Simulation summary

According to r2SCAN, a random substitutional alloy of Sr$_{0.5}$Ba$_{0.5}$Gd$_{2}$O$_{4}$ (Pnma, No. 62) has an average sphere-integrated spin moment magnitude per Gd atom of 6.84 μ_B.

At the r²SCAN+U level, a random substitutional alloy of CaFe$_{0.75}$Mg$_{0.25}$Si$_{2}$O$_{6}$ (C2/c, No. 15) shows an average sphere-integrated spin moment magnitude per Fe atom of 3.45 μ_B.

At the r²SCAN+U level, a random substitutional alloy of LuV$_{0.25}$Rh$_{0.75}$O$_{3}$ (Pnma, No. 62) shows an average sphere-integrated spin moment magnitude per V atom of 1.45 μ_B.

According to r²SCAN+U, a random substitutional alloy of Ta$_{2}$V$_{0.5}$Ni$_{0.5}$O$_{6}$ (P4$_{2}$/mnm, No. 136) has an average sphere-integrated spin moment magnitude per Ni atom of 1.72 μ_B and an average sphere-integrated spin moment magnitude per V atom of 2.13 μ_B.